compound & symmetry & theory & remark & result \\
\hline
Ba$_{2}$CoSbO$_{6}$ & #166 & r2SCAN & - & volume of the unit cell (hexagonal axes, 60 atoms) 827.4 Å³ \\
YMnGa$_{4}$ intermetallic & #63 & r2SCAN & - & volume of the unit cell (Z = 4) 429.4 Å³; volume per atom 17.89 Å³ \\
TiRh$_{2}$Al$_{5}$ intermetallic & #10 & LDA & - & volume of the unit cell 113.9 Å³; number of formula units Z 1; volume per atom 14.24 Å³ \\
Ti$_{8}$Si$_{2}$CN$_{3}$ & #8 & HSE06 & - & volume of the unit cell (28 atoms) 337.3 Å³ \\
GaAl$_{3}$B$_{2}$Sb$_{6}$ & #156 & PET-OMAD-S (machine-learned potential) & - & volume of the unit cell 300.1 Å³; number of atoms in the cell 12 \\
CeRePO & P4/nmm & r2SCAN & - & volume of the unit cell (Z = 2) 131.7 Å³ \\
lithium vanadium niobium oxide Li$_{3}$V$_{3}$NbO$_{8}$ & #12 & PBEsol & - & volume of the unit cell 284.7 Å³; number of atoms in the cell 30; volume per atom 9.489 Å³ \\
Mg$_{2}$Pd$_{4}$Au$_{3}$ intermetallic & #12 & r2SCAN & - & volume of the unit cell (18 atoms) 289.1 Å³ \\
strontium zirconium lead oxide Sr$_{2}$ZrPbO$_{6}$ & #12 & SOGGA11 & - & volume of the unit cell 295.5 Å³; number of atoms in the cell 20 \\
MnFeCo$_{2}$Pt$_{6}$ intermetallic & #11 & PBEsol & not the ground state & volume of the unit cell (20 atoms) 275.0 Å³ \\
Zn$_{2}$Sn$_{2}$P$_{3}$As & #5 & r2SCAN & - & volume of the unit cell 371.8 Å³; number of atoms in the cell 16 \\
HfNbSi$_{2}$O$_{7}$ & #5 & PBEsol & - & volume of the unit cell 258.2 Å³; number of formula units Z 2 \\
strontium osmium hydride Sr$_{2}$OsH$_{6}$ & #225 & r2SCAN+rVV10 & - & volume of the unit cell 435.2 Å³; number of atoms in the cell 36; volume per atom 12.09 Å³ \\
Na$_{4}$SeS & #123 & AM05 & - & volume of the unit cell 151.2 Å³; number of formula units Z 1 \\
niobium cobalt silicide NbCoSi & #216 & r2SCAN & - & volume of the unit cell 175.2 Å³; number of formula units Z 4 \\
lanthanum yttrium gold germanide La$_{3}$YAu$_{4}$Ge$_{4}$ & #12 & PET-OMat-S (machine-learned potential) & - & volume of the unit cell 564.2 Å³; number of formula units Z 2 \\
YFe2Si3 & P-3m1 & PBEsol & - & volume of the unit cell 84.72 Å³; number of formula units Z 1 \\
C$_{17}$H$_{18}$O$_{2}$ & #4 & r2SCAN+rVV10 & - & volume of the unit cell (74 atoms) 662.3 Å³; volume per atom 8.950 Å³ \\
tantalum chromium aluminum carbide TaCrAlC & #186 & PBEsol & - & volume of the unit cell (8 atoms) 100.4 Å³; volume per atom 12.55 Å³ \\
lithium indium iron sulfide Li$_{2}$InFeS$_{4}$ & #22 & PBE & - & volume of the unit cell 572.3 Å³; number of formula units Z 4 \\
YCu$_{4}$Au intermetallic & #216 & r2SCAN & - & volume of the unit cell 353.0 Å³; number of formula units Z 4 \\
beta-cobalt oxyhydroxide & - & r2SCAN+U & - & volume of the unit cell (hexagonal axes) 90.96 Å³; number of formula units Z 3; volume per atom 7.580 Å³ \\
copper indium bismuth selenide CuIn$_{2}$BiSe$_{2}$ & #119 & MACE-MPA-0 (machine-learned potential) & - & volume of the unit cell 356.1 Å³; number of atoms in the cell 12 \\
lanthanum gallium chloride La$_{3}$Ga$_{4}$Cl & #140 & r2SCAN & - & volume of the unit cell 767.4 Å³; number of atoms in the cell 32 \\